With r²SCAN+U, we obtain for F6Fe2Yb (No. 136) (remark: the magnetic order is undecided) a largest atomic moment of 3.43 μB, a magnetisation of 0.00 T, a size of the spin polarisation at Fermi level of 0.00 % and a lead of parallel spins over the best other order of -5 meV per magnetic atom.

With r²SCAN+rVV10, we obtain for Ti5Mo3 (C2/m) a bulk modulus of 161 GPa.

With PET-OMat-S+D3(BJ) (machine-learned potential), we obtain for AgAuCs2Te2 (No. 187) a lowest optical phonon at the zone centre (negative if imaginary) of 31.91 cm⁻¹.

Calculations on F2La2SSe (No. 99) (for T = 300 K) with r2SCAN yield a cubic forces at classical thermal displacements percent of harmonic of 15, a four phonon percent of heat carrying phonons scattering of 5 and a tunnelling percent of conductivity of 5.